First-principles data

Formula & Symmetry & Theory & Result & experiment \\
\hline
Y$_3$Ag$_5$ & P-62m & r2SCAN meta-GGA & energy above hull 70 meV/atom; cohesive energy 3.59 eV/atom; states at Fermi level 0.58 per eV per atom; unenhanced Sommerfeld coefficient 10.96 mJ/(mol K²); density 7.33 g/cm³ & - \\
La$_4$RhIn$_3$ & P4/mmm & r2SCAN meta-GGA & energy above hull 65 meV/atom; cohesive energy 4.18 eV/atom; states at Fermi level 0.73 per eV per atom; unenhanced Sommerfeld coefficient 13.76 mJ/(mol K²); density 7.26 g/cm³ & - \\
FeRh$_3$Ga$_4$ & P4/mmm & r2SCAN meta-GGA & energy above hull 55 meV/atom; cohesive energy 4.58 eV/atom; states at Fermi level 0.31 per eV per atom; unenhanced Sommerfeld coefficient 5.76 mJ/(mol K²); density 10 g/cm³ & - \\
Ca$_6$Pd$_5$Au & Immm & r2SCAN meta-GGA & energy above hull 14 meV/atom; cohesive energy 3.73 eV/atom; states at Fermi level 0.25 per eV per atom; unenhanced Sommerfeld coefficient 7.0 mJ/(mol K²); density 6.15 g/cm³; formation energy with spin-orbit coupling -0.691 eV/atom & - \\
Ti2Pd3Ag & P4mm & r2SCAN meta-GGA & energy above hull 1 meV/atom; cohesive energy 4.60 eV/atom; states at Fermi level 0.36 per eV per atom; unenhanced Sommerfeld coefficient 5.10 mJ/(mol K²); density 9.27 g/cm³ & - \\
Ti$_2$WIn & P4/mmm & r2SCAN meta-GGA & energy above hull 0.0 meV/atom; cohesive energy 5.15 eV/atom; states at Fermi level 0.60 per eV per atom; unenhanced Sommerfeld coefficient 5.68 mJ/(mol K²); density 9.41 g/cm³; formation energy with spin-orbit coupling -0.209 eV/atom & - \\
La3IrAu & P-1 & r2SCAN meta-GGA & energy above hull 61 meV/atom; cohesive energy 5.19 eV/atom; states at Fermi level 0.73 per eV per atom; unenhanced Sommerfeld coefficient 8.55 mJ/(mol K²); density 9.08 g/cm³; formation energy with spin-orbit coupling -0.715 eV/atom & - \\
Li2GaGeS4 & Pmn21 & r2SCAN meta-GGA & energy above hull 96 meV/atom; cohesive energy 3.64 eV/atom; states at Fermi level 0.13 per eV per atom; unenhanced Sommerfeld coefficient 2.48 mJ/(mol K²); density 2.85 g/cm³ & - \\
Sc$_3$Te$_2$Se$_2$ & C2/m & r2SCAN+rVV10 & energy above hull 24 meV/atom; cohesive energy 4.99 eV/atom; states at Fermi level 0.41 per eV per atom; unenhanced Sommerfeld coefficient 6.72 mJ/(mol K²); density 5.08 g/cm³; formation energy with spin-orbit coupling -1.688 eV/atom & - \\
Sc$_2$TiCo$_2$ & Immm & r2SCAN meta-GGA & energy above hull 122 meV/atom; cohesive energy 4.62 eV/atom; states at Fermi level 0.61 per eV per atom; unenhanced Sommerfeld coefficient 7.25 mJ/(mol K²); density 5.18 g/cm³ & - \\
HfNb2Pd9 & I4/mmm & r2SCAN meta-GGA & energy above hull 22 meV/atom; cohesive energy 5.24 eV/atom; states at Fermi level 0.36 per eV per atom; unenhanced Sommerfeld coefficient 10.3 mJ/(mol K²); density 11.83 g/cm³; formation energy with spin-orbit coupling -0.565 eV/atom & - \\
TaMnPt6 & P4/mmm & r2SCAN meta-GGA & energy above hull 0.0 meV/atom; cohesive energy 6.35 eV/atom; states at Fermi level 0.46 per eV per atom; unenhanced Sommerfeld coefficient 8.72 mJ/(mol K²); density 19.06 g/cm³; formation energy with spin-orbit coupling -0.672 eV/atom & - \\
HfPdAl & Pnma & r2SCAN meta-GGA & energy above hull 50 meV/atom; cohesive energy 5.40 eV/atom; states at Fermi level 0.56 per eV per atom; unenhanced Sommerfeld coefficient 3.99 mJ/(mol K²); density 9.96 g/cm³; formation energy with spin-orbit coupling -0.720 eV/atom & - \\
VRh$_2$Pd & P4/mmm & r2SCAN meta-GGA & energy above hull 76 meV/atom; cohesive energy 5.21 eV/atom; states at Fermi level 0.94 per eV per atom; unenhanced Sommerfeld coefficient 8.84 mJ/(mol K²); density 10.96 g/cm³ & - \\
SmPdP & P6$_3$/mmc & r2SCAN meta-GGA & energy above hull 0.0 meV/atom; states at Fermi level 0.31 per eV per atom; unenhanced Sommerfeld coefficient 2.16 mJ/(mol K²); density 8.14 g/cm³ & - \\
LaPdAu$_{11}$ & C2/m & r2SCAN meta-GGA & energy above hull 12 meV/atom; cohesive energy 3.79 eV/atom; states at Fermi level 0.27 per eV per atom; unenhanced Sommerfeld coefficient 8.3 mJ/(mol K²); density 16.12 g/cm³; formation energy with spin-orbit coupling -0.279 eV/atom & - \\
germanium phosphide (GeP) & R3m & r2SCAN+rVV10 & energy above hull 8 meV/atom; cohesive energy 3.82 eV/atom; states at Fermi level 0.012 per eV per atom; unenhanced Sommerfeld coefficient 0.06 mJ/(mol K²); density 3.92 g/cm³ & GeP (tetragonal high-pressure phase (distorted NaCl), quenched, I4mm): density = 4.9 g/cm³ (X-ray density) \\
NiV$_2$Se$_4$S$_2$ & C2/m & r2SCAN+rVV10 & energy above hull 96 meV/atom; cohesive energy 4.20 eV/atom; states at Fermi level 0.25 per eV per atom; unenhanced Sommerfeld coefficient 5.22 mJ/(mol K²); density 5.32 g/cm³ & - \\
ErZn$_2$ & Imma & r2SCAN meta-GGA & energy above hull 0.0 meV/atom; states at Fermi level 0.48 per eV per atom; unenhanced Sommerfeld coefficient 3.39 mJ/(mol K²); density 8.66 g/cm³ & - \\
Sr$_2$Pt$_7$AlAs$_3$ & I-4m2 & r2SCAN meta-GGA & energy above hull 27 meV/atom; cohesive energy 5.12 eV/atom; states at Fermi level 0.33 per eV per atom; unenhanced Sommerfeld coefficient 10.1 mJ/(mol K²); density 12.32 g/cm³; formation energy with spin-orbit coupling -0.814 eV/atom & - \\
CaPd2Zn3 & Cmcm & r2SCAN meta-GGA & energy above hull 68 meV/atom; cohesive energy 2.98 eV/atom; states at Fermi level 0.36 per eV per atom; unenhanced Sommerfeld coefficient 5.10 mJ/(mol K²); density 6.89 g/cm³ & - \\
SrMgIn & P-62m & r2SCAN meta-GGA & energy above hull 36 meV/atom; cohesive energy 2.36 eV/atom; states at Fermi level 0.63 per eV per atom; unenhanced Sommerfeld coefficient 4.47 mJ/(mol K²); density 4.09 g/cm³ & - \\
Nd$_2$ScSi$_2$ & P4/mbm & r2SCAN meta-GGA & energy above hull 0.0 meV/atom; states at Fermi level 0.59 per eV per atom; unenhanced Sommerfeld coefficient 6.95 mJ/(mol K²); density 5.35 g/cm³; net moment without 4f moments 0.45 μB per formula unit & - \\
Zr$_4$Ni$_2$S & C2/m & r2SCAN meta-GGA & energy above hull 45 meV/atom; cohesive energy 5.76 eV/atom; states at Fermi level 0.61 per eV per atom; unenhanced Sommerfeld coefficient 10.15 mJ/(mol K²); density 6.66 g/cm³ & - \\
Ca$_2$LaZn$_2$Ge$_2$ & R-3m & r2SCAN+rVV10 & energy above hull 93 meV/atom; cohesive energy 3.48 eV/atom; states at Fermi level 0.50 per eV per atom; unenhanced Sommerfeld coefficient 8.26 mJ/(mol K²); density 4.51 g/cm³ & - \\
Sr$_2$ZnSbO$_6$ & I4/m & r2SCAN meta-GGA & energy above hull 67 meV/atom; cohesive energy 4.63 eV/atom; states at Fermi level 0.54 per eV per atom; unenhanced Sommerfeld coefficient 12.8 mJ/(mol K²); density 6.00 g/cm³; formation energy with spin-orbit coupling -2.164 eV/atom & - \\
Sc4W2Si3C3 & C2/c & r2SCAN meta-GGA & energy above hull 0.0 meV/atom; cohesive energy 6.39 eV/atom; states at Fermi level 0.30 per eV per atom; unenhanced Sommerfeld coefficient 8.5 mJ/(mol K²); density 6.34 g/cm³; formation energy with spin-orbit coupling -0.636 eV/atom & - \\
La6Fe9Al4As & I4/mcm & r2SCAN meta-GGA & energy above hull 53 meV/atom; cohesive energy 4.46 eV/atom; states at Fermi level 0.80 per eV per atom; unenhanced Sommerfeld coefficient 38.0 mJ/(mol K²); density 6.22 g/cm³ & - \\
NbRuRhZn & F-43m & r2SCAN meta-GGA & energy above hull 0.0 meV/atom; cohesive energy 5.42 eV/atom; states at Fermi level 0.10 per eV per atom; unenhanced Sommerfeld coefficient 0.92 mJ/(mol K²); density 10.36 g/cm³ & - \\
Sc$_6$P$_3$TeS$_2$ & C2/m & r2SCAN meta-GGA & energy above hull 50 meV/atom; cohesive energy 5.34 eV/atom; states at Fermi level 0.38 per eV per atom; unenhanced Sommerfeld coefficient 10.9 mJ/(mol K²); density 3.92 g/cm³; formation energy with spin-orbit coupling -1.797 eV/atom & - \\
Ca$_2$PdAu$_6$ & P-3m1 & r2SCAN meta-GGA & energy above hull 29 meV/atom; cohesive energy 3.76 eV/atom; states at Fermi level 0.27 per eV per atom; unenhanced Sommerfeld coefficient 5.76 mJ/(mol K²); density 12.43 g/cm³; formation energy with spin-orbit coupling -0.568 eV/atom & - \\
Pd$_2$Cu$_5$Au$_2$ & C2/m & r2SCAN meta-GGA & energy above hull 48 meV/atom; cohesive energy 3.91 eV/atom; states at Fermi level 0.29 per eV per atom; unenhanced Sommerfeld coefficient 6.21 mJ/(mol K²); density 12.51 g/cm³; formation energy with spin-orbit coupling -0.085 eV/atom & - \\